Computed values

PBE gives AlGaN2 (P3m1, no. 156) a cell volume of 134.6 Å³ and a number of formula units Z of 3.
LDA gives HgCd3Se3Te (Cm, no. 8) a conventional cell volume of 454.3 Å³ and a number of formula units Z of 2.
r2SCAN predicts that V9Nb2TiB8C4 (Cmmm, no. 65) has a volume of the unit cell of 461.3 Å³, a number of atoms in the cell of 48 and a volume per atom of 9.610 Å³.
PBE gives AlGaNAs (P3m1, no. 156) a cell volume (4 atoms) of 68.82 Å³.
MACE-MPA-0 (machine-learned potential) predicts that Nb2VN3 (Immm, no. 71) has a unit cell volume (Z = 2) of 123.0 Å³ and a volume per atom of 10.25 Å³.
PET-OMAD-S+D3(BJ) (machine-learned potential) predicts that In4SeS3 (P1) has a cell volume V (8 atoms) of 176.1 Å³.
r2SCAN gives Cr2CuTe3I (Ima2, no. 46) a cell volume (Z = 4) of 732.5 Å³.
r2SCAN gives In2SrBaSe5 (Pna21, no. 33) a unit cell volume of 1168 Å³, a number of atoms in the cell of 36 and a volume per atom of 32.45 Å³.